First-principles data

Within r2SCAN meta-GGA, L21 Ru2CrSn is found to have a magnetic moment of 0.0 μB per atom.
Within r2SCAN meta-GGA, Cd1 Na1 O2 Rb1 in C2/m, monoclinic is found to have a lowest optical phonon at the zone centre (negative if imaginary) of 49.14 cm⁻¹.
Na2CuP in Cmcm was studied in r2SCAN meta-GGA, where its bulk modulus equals 38 GPa.
Within r2SCAN meta-GGA, a randomly mixed alloy of ScInN (63.1% Sc) in Fm-3m, cubic is found to have a volume of 12 Å³ per atom.
Within r2SCAN meta-GGA, C2 Mo3 in C2/m, monoclinic is found to have a mean distance from the Mo site to its 4 nearest neighbours of 2.139 Å.
Within r2SCAN meta-GGA, a (11-20) slab of Al1 N2 Sc1 in P3m1, trigonal (d_slab = 6.6 Å) is found to have a surface energy of 1.6 J/m².
Within WC, As1 K2 P1 Rb4 in C2/m, monoclinic (remark: doubtful: it includes the strain energy of another functional's geometry) is found to have an energy of mixing from Rb2KAs and Rb2KP in the P63/mmc structure of 0.748 meV/atom.
Al2 O4 Sr1 in C2, monoclinic was studied in r2SCAN meta-GGA, where its strongest Raman line equals 459 cm-1, its strongest Raman line percent of area equals 39, its strongest Raman line efficiency equals 26 ×10⁻⁹ per cm per sr, its total Raman efficiency equals 66 ×10⁻⁹ per cm per sr and its mean electronic permittivity equals 2.75.
Na1 Si1 Te2 in P-42_1c, tetragonal was studied in r2SCAN+rVV10, where its magnetic moment equals 0.0 μB per atom.
Fe10OF19 in Amm2 was studied in r2SCAN+U, where its other spins edge below the valence band top equals 0.18 eV and its other spins edge above the conduction band bottom equals 2.00 eV.
Cl6 Pu1 Rb3 in P2_1/c, monoclinic was studied in r2SCAN+U, where its energy above hull equals 18 meV/atom and its density equals 3.35 g/cm³.
Fe1 Nb6 W1 in I4/mmm, tetragonal was studied in r2SCAN meta-GGA, where its nearest neighbours (Nb–Fe) equals 2.77 Å, its nearest neighbours (Nb–W) equals 2.77 Å and its nearest neighbours (Nb–Nb) equals 2.83 Å.